First-principles data

According to r²SCAN+U shifted to the HSE06 gap, BaLaFeO4 (I4mm) has a direct-transition absorption onset at α = 1 × 10⁴ cm⁻¹ of 3.68 eV, a calculated onset–gap separation (E_onset − E_gap) of 0.20 eV, a direct-transition absorption onset at α = 10 × 10⁴ cm⁻¹ of 4.35 eV, a direct-transition absorption coefficient α(589 nm) of 0.00 per μm and a η_max of an ideal 0.5 μm thick solar cell (direct transitions only) of 0.7 %.
According to r²SCAN shifted to the HSE06 gap, BaAgF4 (I4/mcm, No. 140) has a direct-transition absorption onset at α = 1 × 10⁴ cm⁻¹ of 3.17 eV, a calculated onset–gap separation (E_onset − E_gap) of 0.10 eV, a direct-transition absorption onset at α = 10 × 10⁴ cm⁻¹ of 3.17 eV, a direct-transition absorption coefficient α(589 nm) of 0.00 per μm and a η_max of an ideal 0.5 μm thick solar cell (direct transitions only) of 0.5 %.
At the r²SCAN shifted to the HSE06 gap level, breyite (calcium metasilicate) (P-1, No. 2) shows a direct-transition absorption onset at α = 1 × 10⁴ cm⁻¹ of 7.19 eV, a calculated onset–gap separation (E_onset − E_gap) of 0.59 eV, a direct-transition absorption onset at α = 10 × 10⁴ cm⁻¹ of 8.13 eV, a direct-transition absorption coefficient α(589 nm) of 0.00 per μm and a η_max of an ideal 0.5 μm thick solar cell (direct transitions only) of 0.0 %.
At the r²SCAN shifted to the HSE06 gap level, TlNd(SeO4)2 (C2/m) (remark: 4f levels left out) shows a direct-transition absorption onset at α = 1 × 10⁴ cm⁻¹ of 5.67 eV, a calculated onset–gap separation (E_onset − E_gap) of 0.27 eV, a direct-transition absorption onset at α = 10 × 10⁴ cm⁻¹ of 5.97 eV, a direct-transition absorption coefficient α(589 nm) of 0.00 per μm and a η_max of an ideal 0.5 μm thick solar cell (direct transitions only) of 0.0 %.
At the r²SCAN shifted to the HSE06 gap level, ordered Sn0.25Ge0.75O2 (Immm, No. 71) shows a direct-transition absorption onset at α = 1 × 10⁴ cm⁻¹ of 4.07 eV, a calculated onset–gap separation (E_onset − E_gap) of 0.79 eV, a direct-transition absorption onset at α = 10 × 10⁴ cm⁻¹ of 5.53 eV, a direct-transition absorption coefficient α(589 nm) of 0.00 per μm and a η_max of an ideal 0.5 μm thick solar cell (direct transitions only) of 0.1 %.
At the r²SCAN+rVV10 shifted to the HSE06 gap level, Rb3Tl3CdBr8 (R-3m, No. 166) shows a direct-transition absorption onset at α = 1 × 10⁴ cm⁻¹ of 4.34 eV, a calculated onset–gap separation (E_onset − E_gap) of 0.15 eV, a direct-transition absorption onset at α = 10 × 10⁴ cm⁻¹ of 5.04 eV, a direct-transition absorption coefficient α(589 nm) of 0.00 per μm and a η_max of an ideal 0.5 μm thick solar cell (direct transitions only) of 0.0 %.
At the r²SCAN shifted to the HSE06 gap level, K2TlYF6 (R3, No. 146) shows a direct-transition absorption onset at α = 1 × 10⁴ cm⁻¹ of 6.30 eV, a calculated onset–gap separation (E_onset − E_gap) of 0.02 eV, a direct-transition absorption onset at α = 10 × 10⁴ cm⁻¹ of 6.51 eV, a direct-transition absorption coefficient α(589 nm) of 0.00 per μm and a η_max of an ideal 0.5 μm thick solar cell (direct transitions only) of 0.0 %.
At the r²SCAN+rVV10 shifted to the HSE06 gap level, NaInP2S6 (Fdd2) shows a direct-transition absorption onset at α = 1 × 10⁴ cm⁻¹ of 3.67 eV, a calculated onset–gap separation (E_onset − E_gap) of 0.34 eV, a direct-transition absorption onset at α = 10 × 10⁴ cm⁻¹ of 4.32 eV, a direct-transition absorption coefficient α(589 nm) of 0.00 per μm and a η_max of an ideal 0.5 μm thick solar cell (direct transitions only) of 0.7 %.
According to r²SCAN+U+rVV10 shifted to the HSE06 gap, Cs3ZnMn2Cl9 (R3m, No. 160) has a direct-transition absorption onset at α = 1 × 10⁴ cm⁻¹ of 4.85 eV, a calculated onset–gap separation (E_onset − E_gap) of 0.29 eV, a direct-transition absorption onset at α = 10 × 10⁴ cm⁻¹ of 5.80 eV, a direct-transition absorption coefficient α(589 nm) of 0.00 per μm and a η_max of an ideal 0.5 μm thick solar cell (direct transitions only) of 0.0 %.
At the r²SCAN+U shifted to the HSE06 gap level, Y2NiGeO6 (P21/c, No. 14) shows a direct-transition absorption onset at α = 1 × 10⁴ cm⁻¹ of 5.32 eV, a calculated onset–gap separation (E_onset − E_gap) of 0.34 eV, a direct-transition absorption onset at α = 10 × 10⁴ cm⁻¹ of 5.96 eV, a direct-transition absorption coefficient α(589 nm) of 0.00 per μm and a η_max of an ideal 0.5 μm thick solar cell (direct transitions only) of 0.0 %.
At the r²SCAN+rVV10 shifted to the HSE06 gap level, C4H4ClN3 (P21/c) shows a direct-transition absorption onset at α = 1 × 10⁴ cm⁻¹ of 4.70 eV, a calculated onset–gap separation (E_onset − E_gap) of 0.09 eV, a direct-transition absorption onset at α = 10 × 10⁴ cm⁻¹ of 4.75 eV, a direct-transition absorption coefficient α(589 nm) of 0.00 per μm and a η_max of an ideal 0.5 μm thick solar cell (direct transitions only) of 0.0 %.
At the r²SCAN shifted to the HSE06 gap level, BaMg2Ga2N4 (Cm, No. 8) shows a direct-transition absorption onset at α = 1 × 10⁴ cm⁻¹ of 3.17 eV, a calculated onset–gap separation (E_onset − E_gap) of 0.02 eV, a direct-transition absorption onset at α = 10 × 10⁴ cm⁻¹ of 3.68 eV, a direct-transition absorption coefficient α(589 nm) of 0.00 per μm and a η_max of an ideal 0.5 μm thick solar cell (direct transitions only) of 3.0 %.
According to r²SCAN shifted to the HSE06 gap, Tl3PuF7 (Cm) has a direct-transition absorption onset at α = 1 × 10⁴ cm⁻¹ of 3.19 eV, a calculated onset–gap separation (E_onset − E_gap) of 0.06 eV, a direct-transition absorption onset at α = 10 × 10⁴ cm⁻¹ of 5.92 eV, a direct-transition absorption coefficient α(589 nm) of 0.00 per μm and a η_max of an ideal 0.5 μm thick solar cell (direct transitions only) of 2.0 %.
According to r²SCAN shifted to the HSE06 gap, Y2NCl3 (Pbcn) has a direct-transition absorption onset at α = 1 × 10⁴ cm⁻¹ of 4.98 eV, a calculated onset–gap separation (E_onset − E_gap) of 0.13 eV, a direct-transition absorption onset at α = 10 × 10⁴ cm⁻¹ of 5.18 eV, a direct-transition absorption coefficient α(589 nm) of 0.00 per μm and a η_max of an ideal 0.5 μm thick solar cell (direct transitions only) of 0.0 %.
According to r²SCAN+U+rVV10 shifted to the HSE06 gap, FeUBr6 (C2/m, No. 12) has a direct-transition absorption onset at α = 1 × 10⁴ cm⁻¹ of 3.77 eV, a calculated onset–gap separation (E_onset − E_gap) of 0.89 eV, a direct-transition absorption onset at α = 10 × 10⁴ cm⁻¹ of 4.06 eV, a direct-transition absorption coefficient α(589 nm) of 0.00 per μm and a η_max of an ideal 0.5 μm thick solar cell (direct transitions only) of 1.4 %.
At the r²SCAN shifted to the HSE06 gap level, La3YZr4O14 (R-3m, No. 166) shows a direct-transition absorption onset at α = 1 × 10⁴ cm⁻¹ of 5.79 eV, a calculated onset–gap separation (E_onset − E_gap) of 0.49 eV, a direct-transition absorption onset at α = 10 × 10⁴ cm⁻¹ of 6.38 eV, a direct-transition absorption coefficient α(589 nm) of 0.00 per μm and a η_max of an ideal 0.5 μm thick solar cell (direct transitions only) of 0.0 %.
At the r²SCAN+rVV10 shifted to the HSE06 gap level, ordered LiI0.5Br0.5 (P3m1, No. 156) shows a direct-transition absorption onset at α = 1 × 10⁴ cm⁻¹ of 5.29 eV, a calculated onset–gap separation (E_onset − E_gap) of 0.12 eV, a direct-transition absorption onset at α = 10 × 10⁴ cm⁻¹ of 6.59 eV, a direct-transition absorption coefficient α(589 nm) of 0.00 per μm and a η_max of an ideal 0.5 μm thick solar cell (direct transitions only) of 0.0 %.
According to r²SCAN+rVV10 shifted to the HSE06 gap, CsAcSeS (R3m) has a direct-transition absorption onset at α = 1 × 10⁴ cm⁻¹ of 3.64 eV, a calculated onset–gap separation (E_onset − E_gap) of 0.13 eV, a direct-transition absorption onset at α = 10 × 10⁴ cm⁻¹ of 3.95 eV, a direct-transition absorption coefficient α(589 nm) of 0.00 per μm and a η_max of an ideal 0.5 μm thick solar cell (direct transitions only) of 0.7 %.
According to r²SCAN+U shifted to the HSE06 gap, Fr3UF7 (Cm, No. 8) has a direct-transition absorption onset at α = 1 × 10⁴ cm⁻¹ of 6.39 eV, a calculated onset–gap separation (E_onset − E_gap) of 2.74 eV, a direct-transition absorption onset at α = 10 × 10⁴ cm⁻¹ of 7.13 eV, a direct-transition absorption coefficient α(589 nm) of 0.00 per μm and a η_max of an ideal 0.5 μm thick solar cell (direct transitions only) of 0.0 %.
According to r²SCAN+rVV10 shifted to the HSE06 gap, EuInI3 (Cmcm, No. 63) has a direct-transition absorption onset at α = 1 × 10⁴ cm⁻¹ of 2.93 eV, a calculated onset–gap separation (E_onset − E_gap) of 0.11 eV, a direct-transition absorption onset at α = 10 × 10⁴ cm⁻¹ of 3.67 eV, a direct-transition absorption coefficient α(589 nm) of 0.00 per μm and a η_max of an ideal 0.5 μm thick solar cell (direct transitions only) of 5.3 %.
At the r²SCAN+rVV10 shifted to the HSE06 gap level, CsLaSiS4 (P21/m, No. 11) shows a direct-transition absorption onset at α = 1 × 10⁴ cm⁻¹ of 3.83 eV, a calculated onset–gap separation (E_onset − E_gap) of 0.08 eV, a direct-transition absorption onset at α = 10 × 10⁴ cm⁻¹ of 4.40 eV, a direct-transition absorption coefficient α(589 nm) of 0.00 per μm and a η_max of an ideal 0.5 μm thick solar cell (direct transitions only) of 0.2 %.
According to r²SCAN+U shifted to the HSE06 gap, Tutton's salt Cs2Ni(SO4)2·6H2O has a direct-transition absorption onset at α = 1 × 10⁴ cm⁻¹ of 6.61 eV, a calculated onset–gap separation (E_onset − E_gap) of 0.25 eV, a direct-transition absorption onset at α = 10 × 10⁴ cm⁻¹ of 8.98 eV, a direct-transition absorption coefficient α(589 nm) of 0.00 per μm and a η_max of an ideal 0.5 μm thick solar cell (direct transitions only) of 0.0 %.
At the r²SCAN+rVV10 shifted to the HSE06 gap level, C10H8F5O4Re (P-1) shows a direct-transition absorption onset at α = 1 × 10⁴ cm⁻¹ of 3.33 eV, a calculated onset–gap separation (E_onset − E_gap) of 0.03 eV, a direct-transition absorption onset at α = 10 × 10⁴ cm⁻¹ of 3.59 eV, a direct-transition absorption coefficient α(589 nm) of 0.00 per μm and a η_max of an ideal 0.5 μm thick solar cell (direct transitions only) of 1.8 %.
At the r²SCAN shifted to the HSE06 gap + SOC level, PbLaInCl6 (P-31c, No. 163) shows a direct-transition absorption onset at α = 1 × 10⁴ cm⁻¹ of 3.93 eV, a calculated onset–gap separation (E_onset − E_gap) of 0.03 eV, a direct-transition absorption onset at α = 10 × 10⁴ cm⁻¹ of 4.07 eV, a direct-transition absorption coefficient α(589 nm) of 0.00 per μm and a η_max of an ideal 0.5 μm thick solar cell (direct transitions only) of 0.1 %.